Task: estimate the r²SCAN+rVV10 result for Tb(NO3)3 (space group P21/c).
Answer: electron mass (along b) 2.5 m_e, electron mass (at 3° from c) 3.3 m_e and electron mass (at 3° from the normal to the bc plane) 12 m_e

Q: What does r2SCAN meta-GGA give for BaCaAgF7 (space group P21/c)?
A: The electron mass (normal to the bc plane) is 12 m_e.

Task: estimate the r²SCAN+rVV10 result for Br1 Hf1 I5 Rb2 (space group I4mm).
Answer: electron mass (in the ab plane) 0.76 m_e

Q: What does r2SCAN meta-GGA give for orthorhombic Cu8GeS6?
A: The electron mass (along a) is 0.30 m_e, the electron mass (along c) is 0.30 m_e and the electron mass (along b) is 0.32 m_e.

Task: estimate the r²SCAN+rVV10 result for ScIBr (space group P21/m).
Answer: electron mass (along b) 0.82 m_e and electron mass (at 12° from a) 47 m_e

Q: What does r²SCAN+U give for Cr1 O3 Si1 (space group C2/c)?
A: The electron mass (along b) is 1.9 m_e, the electron mass (at 7° from a) is 2.0 m_e and the electron mass (at 7° from the normal to the ab plane) is 7.7 m_e.

Q: What does r²SCAN+U give for Ti2O3 (space group Cm)?
A: The electron mass (at 2° from c) is 1.3 m_e, the electron mass (along b) is 2.0 m_e and the electron mass (at 2° from the normal to the bc plane) is 2.4 m_e.

Q: What does r²SCAN+rVV10 give for Cl4 Tc1 (space group Pbca)?
A: The electron mass (along a) is 16 m_e and the electron mass (along c) is 48 m_e.

Q: What does r²SCAN+rVV10 give for Bi1 Br6 Mg1 Na1 (space group P-31c)?
A: The electron mass (in the ab plane) is 0.76 m_e and the electron mass (along c) is 6.5 m_e.

Task: estimate the r²SCAN+rVV10 result for Al1 Cl6 K1 Mg1 (space group P-31c).
Answer: electron mass (in the ab plane) 0.55 m_e and electron mass (along c) 0.56 m_e

Task: estimate the r²SCAN+U result for Na3 Ni1 O6 Tl2 (space group C2/m).
Answer: electron mass (at 7° from a) 3.7 m_e, electron mass (along b) 8.8 m_e and electron mass (at 7° from the normal to the ab plane) 10 m_e

Task: estimate the r2SCAN meta-GGA result for α′H-Ca2SiO4.
Answer: electron mass (along a) 0.44 m_e, electron mass (along c) 0.46 m_e and electron mass (along b) 0.50 m_e

Task: estimate the r2SCAN meta-GGA result for MnSb2S4 (space group Pnma).
Answer: electron mass (along b) 0.22 m_e, electron mass (along a) 0.85 m_e and electron mass (along c) 1.4 m_e

Q: What does r2SCAN meta-GGA give for Li3Y3TiS8 (space group R-3m)?
A: The electron mass (in the ab plane) is 1.2 m_e and the electron mass (along c) is 6.0 m_e.

Q: What does r²SCAN+rVV10 give for Br3 Nd2 (space group C2/m)?
A: The electron mass (along b) is 0.75 m_e, the electron mass (normal to the ab plane) is 1.6 m_e and the electron mass (along a) is 5.0 m_e.

Task: estimate the r²SCAN+rVV10 result for Ag2 Be1 Cl4 (space group I-42m).
Answer: electron mass (in the ab plane) 0.37 m_e and electron mass (along c) 0.52 m_e

Task: estimate the r2SCAN meta-GGA result for Ir2 Si1 Sn1 Ta2 (space group Pm).
Answer: electron mass (along [101]) 0.29 m_e, electron mass (along b) 0.33 m_e and electron mass (along [10−1]) 0.33 m_e

Q: What does r²SCAN+rVV10 give for In4 Mn1 Se8 Zn1 (space group P-4)?
A: The electron mass (in the ab plane) is 0.17 m_e and the electron mass (along c) is 0.20 m_e.

Task: estimate the r²SCAN+rVV10 result for MgScInI6 (space group P312).
Answer: electron mass (in the ab plane) 3.1 m_e and electron mass (along c) 2.6 m_e

Task: estimate the r²SCAN+rVV10 result for Br1 Cl2 Cs1 Sn1 (space group I4/mcm).
Answer: electron mass (in the ab plane) 1.2 m_e and electron mass (along c) 0.064 m_e

Task: estimate the r²SCAN+rVV10 result for Cl1 H2 Li1 (space group Amm2).
Answer: electron mass (along b) 0.79 m_e, electron mass (along a) 1.2 m_e and electron mass (along c) 1.2 m_e

Task: estimate the r2SCAN meta-GGA result for Mg1 O10 Te2 V2 (space group P-1).
Answer: electron mass (at 10° from [1−1−1]) 2.2 m_e, electron mass (at 16° from [01−1]) 6.5 m_e and electron mass (at 12° from a) 14 m_e

Task: estimate the r²SCAN+rVV10 result for C9H7CrNO3 (space group P-1).
Answer: electron mass (at 21° from [10−1]) 3.5 m_e and electron mass (at 4° from [101]) 10 m_e

Task: estimate the r²SCAN+rVV10 result for Ba1 Mg2 Se3 (space group Immm).
Answer: electron mass (along a) 0.36 m_e, electron mass (along c) 0.42 m_e and electron mass (along b) 0.59 m_e